DFT-r2SCAN gives Ni₂Hf₃Si₂O₄ [I4/mmm, tetragonal] a unit-cell volume of 269.3 Å³ and a number of formula units Z of 2. MACE-MPA-0 (machine-learned potential) gives Hg₂Zn₂S₃Te [P3m1, trigonal] a volume of the conventional unit cell of 204.4 Å³, a number of formula units Z of 1 and a volume per atom of 25.55 Å³. PBE+U predicts that Sr₂MnMoO₆ [P2₁/c, monoclinic] has a conventional cell volume (Z = 2) of 265.4 Å³ and a volume per atom of 13.27 Å³. MACE-MPA-0 (machine-learned potential) predicts that RuRh2Ag [P4/mmm] has a unit cell volume (4 atoms) of 59.62 Å³. DFT-PBEsol predicts that Rb₂NaTcO₄ [I4̄, tetragonal] has a unit-cell volume (Z = 2) of 290.1 Å³. r2SCAN+rVV10 gives BaTlInAs₂ [C2/m, monoclinic] a unit cell volume of 604.6 Å³ and a number of formula units Z of 4. DFT-r2SCAN gives MgNbCu4 [F-43m] a unit cell volume (24 atoms) of 327.8 Å³. DFT-r2SCAN gives chalcopyrite magnesium germanium diarsenide a cell volume V of 394.2 Å³ and a number of atoms in the cell of 16.